Computed values

CuV₂Te₄ (No. 12) by PBEsol => cell volume V 309.2 Å³, number of atoms in the cell 14
MnTiV₂O₆ (No. 1) by r2SCAN+U => cell volume V (Z = 1) 105.0 Å³
hexaiododisilane (No. 148) by r2SCAN+D3(BJ) => cell volume V (hexagonal axes) 1002 Å³, number of formula units Z 6, volume per atom 41.73 Å³
Nb₂Ni₃Si Laves phase by r2SCAN => cell volume V 154.1 Å³, number of formula units Z 2
TiMo₂ (No. 69) by vdW-DF2 => cell volume V 202.1 Å³, number of atoms in the cell 12, volume per atom 16.84 Å³
LiAl₂VN₄ (No. 65) by r2SCAN => cell volume V (Z = 2) 134.2 Å³
CdI2-type platinum dioxide by r2SCAN+rVV10 => cell volume V 33.97 Å³, number of formula units Z 1
Ta₃Mo₅ (No. 44) by BEEF-vdW => cell volume V (Z = 2) 266.8 Å³
HfNb₂NiSi₄ (No. 6) by PBEsol => cell volume V (8 atoms) 118.6 Å³, volume per atom 14.82 Å³
ZrNbWN₅ (No. 14) by r2SCAN => cell volume V 424.6 Å³, number of formula units Z 4, volume per atom 13.27 Å³
La₄RuGa₃ (No. 25) by r2SCAN => cell volume V (Z = 1) 212.5 Å³, volume per atom 26.56 Å³
Cs₂CaBeF₆ (No. 225) by r2SCAN0 => cell volume V (Z = 4) 582.4 Å³, volume per atom 14.56 Å³
MgRh₂P₂ (No. 139) by r2SCAN => cell volume V (10 atoms) 147.8 Å³
Y3NiAl3Ge2 (P-62m) by r2SCAN => cell volume V (9 atoms) 173.4 Å³, volume per atom 19.27 Å³
In2Al5Sb7 (R3m) by r2SCAN+D4 => cell volume V (hexagonal axes, 42 atoms) 1289 Å³, volume per atom 30.69 Å³
SnSiO₄ (No. 216) by PBEsol => cell volume V 537.8 Å³, number of formula units Z 4